DFT results

HgCdO₂ (space group C2/m), Hg-on-Cd antisite (HgCd)
functional: DD-RSH-CAM
remark: The perfect crystal gains by a distortion that a defect or a carrier set off in another calculation, so it is probably unstable at 0 K, and these numbers are for the undistorted form
transition level above valence band (+1/0): 0.79 eV
transition level below conduction band (+1/0): 2.08 eV

Zn3V2O8 (space group Cmce)
functional: DFT-r2SCAN
electron density of states mass: 10 m_e
effective density of conduction states at 300 K: 8.1e+20 per cm³
distance to the next conduction band: 0.01 eV
hole mass: 1.9 m_e
hole density of states mass: 2.0 m_e
effective density of valence states at 300 K: 7e+19 per cm³

ScAsSe (space group P4/nmm), neutral vacancy on the Se sublattice (VSe), selenium-rich environment
functional: DFT-r2SCAN
defect formation energy: 2.00 eV

ScHf₂ (space group C2/c)
functional: DFT-r2SCAN
unscreened plasma energy of free electrons: 3.03 eV
least unscreened plasma energy over polarisations: 2.98 eV
lowest plasmon: 15.79 eV
sunlight absorbed by an opaque piece: 44 %
daylight through a 10 nm film: 20 %
width of hyperbolic range: 0.00 eV

EuIrAgH₆ (space group F4̄3m)
functional: DFT-r2SCAN
field gradient Vzz (Eu): 0.00 ×10²¹ V/m²
field gradient Vzz (Ir): 0.00 ×10²¹ V/m²
field gradient Vzz (Ag): 0.00 ×10²¹ V/m²
field gradient Vzz (H): 1.10 ×10²¹ V/m²
field gradient's asymmetry (H): 0.28
quadrupole coupling size (H): 0.076 MHz

thulia (space group C2/m)
functional: DFT-r2SCAN
distance to the next valence band: 0.01 eV

iridium sesquisulfide (space group Pbcn)
functional: PET-MAD (a learned potential that was trained on r2SCAN), at its own relaxed structure and not DFT's
energy of formation: -0.52 eV per atom
measured: formation enthalpy -234 kJ/mol

SrY₂Pd₃ (space group P4/mmm)
functional: DFT-r2SCAN
states at the Fermi level: 0.56 per eV per atom

Te₄Sb₃AsBr₄ (space group Cm)
functional: DFT (LDA)
lowest optical phonon at the zone centre (negative if imaginary): 42.20 cm⁻¹

Ag₂In₅ (space group I4/mmm)
functional: DFT-HSE06
density of states within about 0.4 eV of the Fermi level: 0.353 states/eV per atom

Y₃Ga₃Ge (space group Imm2)
functional: DFT-r2SCAN
magnetisation: 0.046 T
spin polarisation at Fermi level: 6 %

ScGaAlN3 (space group I4mm)
functional: PET-OMAD-S (machine-learned potential)
energy of formation: -1.14 eV per atom

BiSiTe3 (space group P-31m)
functional: r2SCAN+D4
density: 6.04 g/cm³
energy above competing phases: -38 meV/atom

wurtzite zinc polonide
functional: DFT-PBEsol
energy of formation: -0.15 eV per atom

Yb₂Ti₂O₅Se₂ (space group C2/m)
functional: DFT-r2SCAN
states at Fermi level with spin-orbit coupling: 0.86 per eV per atom

Mg₂Rh₅B₄ (space group Fmmm)
functional: DFT-r2SCAN
plasma frequency: 3.67 eV
rms Fermi velocity: 4.10 ×10⁵ m/s
resistivity times mean free path: 17.0 ×10⁻¹⁶ Ω m²
lowest plasma frequency: 3.04 eV
highest plasma frequency: 4.37 eV
resistivity times mean free path along best axis: 13.2 ×10⁻¹⁶ Ω m²

WMoSe₄ (space group Cmm2), W-on-Mo antisite (WMo), in the growth environment that most promotes this defect
functional: r2SCAN+rVV10 with HSE06 band edges
formation energy with Fermi level in mid gap: 0.04 eV

Fr₂MgH₄ (space group I4/mmm)
functional: DFT-r2SCAN
volume: 20.6 Å³ per atom

ScMg₂In (space group P4/mmm)
functional: DFT-r2SCAN
interband ε2 (3 eV): 14
interband ε2 (5 eV): 6.1

C₁₂H₁₀Dy₂O₁₆ (space group P1̄)
functional: r2SCAN+rVV10
shear modulus: 23.4 GPa
Young's modulus: 60.6 GPa
Poisson ratio: 0.29
density: 3.12 g/cm³
hydrostatic bulk modulus: 36.4 GPa
universal anisotropy index: 4.5

SrAl₂Se₄ (space group Cccm), substitutional Si on the Al site (SiAl), in the growth environment that most promotes this defect
functional: r2SCAN+rVV10 with HSE06 band edges
remark: further charges may be stable
formation energy with Fermi level in mid gap: 0.63 eV

LiTiO₂ (space group P1̄)
functional: r2SCAN+U
bulk modulus: 114 GPa

YZn₃Mn₄O₁₂ (space group Im3̄)
functional: r2SCAN+U
unscreened plasma energy of free electrons: 2.31 eV
sunlight absorbed by an opaque piece: 75 %
daylight through a 10 nm film: 59 %
mean interband ε2 from 800 to 2500 nm: 2.4

FeSn₂(CN)₆ (space group P3̄), n-type carriers
functional: HSE06 with spin–orbit coupling
Seebeck coefficient at 600 K (doping 1e+18 per cm³): -758 μV/K
Seebeck coefficient at 600 K (doping 1e+19 per cm³): -560 μV/K
Seebeck coefficient at 600 K (doping 1e+20 per cm³): -362 μV/K
Seebeck coefficient at 600 K (doping 1e+21 per cm³): -172 μV/K